First-principles data

Formula	Space group	System	experimental value	Method	Remark	Mean electron mass [electron masses]
indium monophosphide	-	ε_[111] = +1.2%, uniaxial	unstrained InP (zincblende, F-43m): electron mass = 0.077 m_e (300 K)	DFT-PBE	-	0.03
CaCN2	R-3m	+1.6% biaxial strain in the (0001) plane, other dimensions held	-	GLLB-SC	-	0.63
ordered Mg0.5Zn0.5O	P3m1, #156	+4.5% strain along the [0001] axis, no transverse cell relaxation	-	DFT-PBEsol	-	0.24
zincblende boron monophosphide	F-43m, #216	(110) in-plane biaxial strain of +1.5%	unstrained BP (zincblende, F-43m): electron mass = 0.67 m_e (300 K)	DFT-PBEsol	-	0.31
rutile-type silicon(IV) oxide	-	-3.6% strain along the [110] axis, no transverse cell relaxation	SiO2 (amorphous): electron mass = 0.5 m_e (film, tunnelling effective mass, thermally grown thin oxide, Fowler-Nordheim tunnelling)	AM05	-	0.54
Ga2 In1 N3	I-4m2, #119	-	-	DFT (LDA)	-	0.11
ordered Cs0.5K1.5S3	Cm, #8	-	-	DFT-PBEsol	-	0.62
Al3 N1 P2	Cmc2_1, #36	-	-	optB88-vdW	doubtful	0.37
Lu1 Pt4 Sb4 Y3	P-43m, #215	-	-	DFT-PBEsol	-	0.05
ordered Hf0.5Zr0.5SnSe4	C2, #5	(010) in-plane biaxial strain of -2%	-	DFT-PBEsol	-	0.58
B1 rubidium fluoride	-	under 3 GPa pressure	-	rSCAN	-	0.46
Ca1 F2 Hf1 O2	R3m, #160	-	-	DFT-PBEsol	doubtful	1.64
ordered Ga0.5Al0.5N	P3m1, #156	(11-20) in-plane biaxial strain of +1%	-	PBE+D3	-	0.23
cristobalite-type BPO4	I-4	+1.5% biaxial strain in the (001) plane	-	DFT (LDA)	-	0.67
beta-carborundum	-	+2% strain along the [110] axis, no transverse cell relaxation	unstrained SiC (zincblende, F-43m): electron mass = 0.31 m_e	revPBE+D3(BJ)	doubtful: the result may have an error that comes from the set-up or the analysis	0.30
CdIn2S4	Fd-3m	-	electron mass = 0.17 m_e (Faraday effect)	DFT-PBEsol	-	0.11
Pd3P2S8	P-3m1	-1.5% biaxial strain in the (0001) plane, other dimensions held	-	PBE+D3(BJ)	-	1.12
iron diphosphide	Pnnm, #58	lattice fixed to that of RuP2	-	DFT-PBE	doubtful: the gap is so narrow that the bands may be inverted	1.82
half-Heusler titanium nickel stannide	-	under 7.5 GPa pressure	TiNiSn (half-Heusler, F-43m): electron mass = 1.9 m_e (polycrystal, 1.3e+19 carriers per cm³, 298 K, density-of-states, derived from Seebeck coefficient and carrier density, minor Ti6Sn5 and Sn phases, Seebeck and Hall)	DFT-PBE	-	0.74
Mg1 O3 Zn2	I-4m2, #119	ε_[001] = +1.5%, uniaxial	-	GLLB-SC	-	0.32
ordered In0.5Al0.5P	P3m1, #156	(0001) in-plane biaxial strain of -0.8%	-	GLLB-SC	-	0.38
potassium hexaiodotellurate(IV)	P2_1/c, #14	-	-	r2SCAN+rVV10	-	0.75
SnSiO4	I-4	on the lattice of GeSiO4	-	mBJ	-	0.75
P2 Pb1 Sn1	R3m, #160	(0001) in-plane biaxial strain of +1.5%	-	PBE+D3(BJ)	-	0.13
cubic dirubidium selenide	-	-	-	DFT-PBEsol	-	0.31
defect chalcopyrite CdAl2S4	I-4	-	-	PW91	-	0.28
RbLaS2	R-3m	on the lattice of KLaS2	-	TASK	-	0.71
As2 Ge3 S3	Pmn2_1, #31	-	-	r2SCAN+rVV10	-	0.32
gallium monophosphide	-	(001) in-plane biaxial strain of +1.2%	unstrained GaP (zincblende, F-43m): electron mass = 0.35 m_e (X minimum)	SCAN	-	0.31
ordered Mg0.5Zn0.5S0.5Se0.5	Pmm2, #25	(010) in-plane biaxial strain of +1.6%	-	GLLB-SC	-	0.22
ScYAlN3	P3m1	-	-	LDA (VWN)	doubtful: the gap is so narrow that the bands may be inverted	0.27
O6 Sn2 Ta1 Y1	Fm-3m, #225	-	-	DFT (r2SCAN)	-	0.29